First-principles data

Q: What does r²SCAN give for Pb2Cd3(SeO3)4I2 [P2/c]?
A: The second-order elastic constant C11 is 51.5 GPa, the second-order elastic constant C12 is 28.1 GPa, the second-order elastic constant C13 is 16.5 GPa, the second-order elastic constant C22 is 82.3 GPa, the second-order elastic constant C23 is 21.6 GPa and the second-order elastic constant C33 is 43.1 GPa.